Calculated properties

According to DFT (r2SCAN), intermetallic Y5Sc4Pd4 [I4/m, no. 87] has an energy above the convex hull of 57 meV/atom, an E_coh of 4.63 eV/atom, a N(EF) of 1.02 per eV per atom, a bare Sommerfeld coefficient of 31.3 mJ/(mol K²) and a density of 5.55 g cm⁻³.
At the r2SCAN+rVV10 level, LaGaBi2 [P21/m] shows an energy above the convex hull of 135 meV/atom, an E_coh of 3.65 eV/atom, a N(EF) of 0.44 per eV per atom, a bare Sommerfeld coefficient of 4.12 mJ/(mol K²), a density of 9.14 g cm⁻³ and a formation energy with SOC of -0.548 eV/atom.
According to DFT (r2SCAN), intermetallic Sr2Cu5Zn4 [Fmmm, no. 69] has an energy above the convex hull of 43 meV/atom, an E_coh of 2.76 eV/atom, a N(EF) of 0.38 per eV per atom, a bare Sommerfeld coefficient of 9.8 mJ/(mol K²) and a density of 6.36 g cm⁻³.
At the r2SCAN+rVV10 level, Y10C3Bi4 [I4/mmm, no. 139] shows an energy above the convex hull of 11 meV/atom, an E_coh of 5.28 eV/atom, a N(EF) of 0.61 per eV per atom, a bare Sommerfeld coefficient of 24.3 mJ/(mol K²), a density of 6.98 g cm⁻³ and a formation energy with SOC of -0.744 eV/atom.
At the DFT (r2SCAN) level, Ir2CuZn5 [I4/mmm] shows an energy above the convex hull of 39 meV/atom, an E_coh of 3.41 eV/atom, a N(EF) of 0.31 per eV per atom, a bare Sommerfeld coefficient of 5.84 mJ/(mol K²), a density of 12.1 g cm⁻³ and a formation energy with SOC of -0.216 eV/atom.
At the DFT (r2SCAN) level, La4RhIn12 [Im-3m] shows an energy above the convex hull of 0.0 meV/atom, an E_coh of 3.57 eV/atom, a N(EF) of 0.33 per eV per atom, a bare Sommerfeld coefficient of 13.4 mJ/(mol K²) and a density of 7.71 g cm⁻³.
According to DFT (r2SCAN), Sc7C2Cl10 [C2/m, no. 12] has an energy above the convex hull of 4 meV/atom, an E_coh of 5.03 eV/atom, a N(EF) of 0.23 per eV per atom, a bare Sommerfeld coefficient of 10.3 mJ/(mol K²) and a density of 2.97 g cm⁻³.
At the r2SCAN+rVV10 level, NiScInTe3 [Cmcm] shows an energy above the convex hull of 114 meV/atom, an E_coh of 3.88 eV/atom, a N(EF) of 0.45 per eV per atom, a bare Sommerfeld coefficient of 6.42 mJ/(mol K²), a density of 6.45 g cm⁻³ and a formation energy with SOC of -0.662 eV/atom.
At the DFT (r2SCAN) level, radium aluminum oxide (Ra3AlO5) [I4/mcm, no. 140] shows an energy above the convex hull of 48 meV/atom, an E_coh of 5.18 eV/atom, a N(EF) of 0.48 per eV per atom, a bare Sommerfeld coefficient of 10.17 mJ/(mol K²), a density of 7.92 g cm⁻³ and a formation energy with SOC of -2.721 eV/atom.
According to DFT (r2SCAN), intermetallic HfTi3Zn2 [P4mm, no. 99] has an energy above the convex hull of 12 meV/atom, an E_coh of 4.07 eV/atom, a N(EF) of 0.89 per eV per atom, a bare Sommerfeld coefficient of 12.66 mJ/(mol K²), a density of 7.40 g cm⁻³ and a formation energy with SOC of -0.175 eV/atom.
According to DFT (r2SCAN), K3SrEu2O6 [C2/m] has an energy above the convex hull of 7 meV/atom, an E_coh of 4.54 eV/atom, a N(EF) of 0.34 per eV per atom, a bare Sommerfeld coefficient of 9.7 mJ/(mol K²) and a density of 4.88 g cm⁻³.
According to DFT (r2SCAN), intermetallic Sr2AgZn [P4/mmm, no. 123] has an energy above the convex hull of 54 meV/atom, an E_coh of 2.17 eV/atom, a N(EF) of 0.81 per eV per atom, a bare Sommerfeld coefficient of 7.68 mJ/(mol K²) and a density of 4.91 g cm⁻³.
At the r2SCAN+rVV10 level, EuV2O2F8 [P-1, no. 2] shows an energy above the convex hull of 0.0 meV/atom, an E_coh of 5.24 eV/atom, a N(EF) of 0.67 per eV per atom, a bare Sommerfeld coefficient of 20.5 mJ/(mol K²) and a density of 4.43 g cm⁻³.
According to DFT (r2SCAN), thallium copper chromium sulfide (TlCuCrS3) [P2_1/m, no. 11] has an energy above the convex hull of 41 meV/atom, an E_coh of 3.69 eV/atom, a N(EF) of 0.34 per eV per atom, a bare Sommerfeld coefficient of 4.86 mJ/(mol K²), a density of 5.68 g cm⁻³ and a formation energy with SOC of -0.611 eV/atom.
At the DFT (r2SCAN) level, intermetallic AgAu2 [Pnma, no. 62] shows an energy above the convex hull of 1 meV/atom, an E_coh of 3.30 eV/atom, a N(EF) of 0.25 per eV per atom, a bare Sommerfeld coefficient of 1.80 mJ/(mol K²), a density of 15.93 g cm⁻³ and a formation energy with SOC of -0.062 eV/atom.
At the DFT (r2SCAN) level, LaFe2Ga [Pmma] shows an energy above the convex hull of 92 meV/atom, an E_coh of 4.28 eV/atom, a N(EF) of 0.58 per eV per atom, a bare Sommerfeld coefficient of 5.44 mJ/(mol K²) and a density of 7.06 g cm⁻³.
According to DFT (r2SCAN), intermetallic Ti5Nb [Amm2, no. 38] has an energy above the convex hull of 66 meV/atom, an E_coh of 4.91 eV/atom, a N(EF) of 1.06 per eV per atom, a bare Sommerfeld coefficient of 15.00 mJ/(mol K²) and a density of 5.24 g cm⁻³.
According to r2SCAN+rVV10, Cs3AgPo [P6_3/m, no. 176] has an energy above the convex hull of 43 meV/atom, an E_coh of 2.23 eV/atom, a N(EF) of 0.28 per eV per atom, a bare Sommerfeld coefficient of 3.30 mJ/(mol K²), a density of 4.85 g cm⁻³ and a formation energy with SOC of -0.602 eV/atom.
At the r2SCAN+U+rVV10 level, rubidium chromium chloride (Rb2CrCl4) [I4/mmm, no. 139] shows an energy above the convex hull of 11 meV/atom, a N(EF) of 0.10 per eV per atom, a bare Sommerfeld coefficient of 1.68 mJ/(mol K²) and a density of 3.06 g cm⁻³. In experiments on Rb2CrCl4 (phase not stated), the density is 2.91 g/cm³.
According to DFT (r2SCAN), calcium platinum germanide (Ca10Pt7Ge3) [P6_3/mcm, no. 193] has an energy above the convex hull of 0.0 meV/atom, an E_coh of 4.59 eV/atom, a N(EF) of 0.18 per eV per atom, a bare Sommerfeld coefficient of 8.6 mJ/(mol K²), a density of 7.05 g cm⁻³ and a formation energy with SOC of -0.947 eV/atom.
At the DFT (r2SCAN) level, intermetallic Ag2Au8Sn [C2/m, no. 12] shows an energy above the convex hull of 35 meV/atom, an E_coh of 3.34 eV/atom, a N(EF) of 0.27 per eV per atom, a bare Sommerfeld coefficient of 7.0 mJ/(mol K²), a density of 16.05 g cm⁻³ and a formation energy with SOC of -0.026 eV/atom.
According to DFT (r2SCAN), magnesium manganese boride (MgMnB4) [P6/mmm, no. 191] has an energy above the convex hull of 46 meV/atom, an E_coh of 5.20 eV/atom, a N(EF) of 0.27 per eV per atom, a bare Sommerfeld coefficient of 3.84 mJ/(mol K²) and a density of 3.86 g cm⁻³.
At the DFT (r2SCAN) level, intermetallic RuIr2Ga4 [I4/mmm, no. 139] shows an energy above the convex hull of 83 meV/atom, an E_coh of 4.96 eV/atom, a N(EF) of 0.32 per eV per atom, a bare Sommerfeld coefficient of 5.18 mJ/(mol K²), a density of 12.01 g cm⁻³ and a formation energy with SOC of -0.382 eV/atom.
At the DFT (r2SCAN) level, intermetallic Ti4ZnIn3 [P4/mmm, no. 123] shows an energy above the convex hull of 16 meV/atom, an E_coh of 3.68 eV/atom, a N(EF) of 0.48 per eV per atom, a bare Sommerfeld coefficient of 9.04 mJ/(mol K²) and a density of 6.87 g cm⁻³.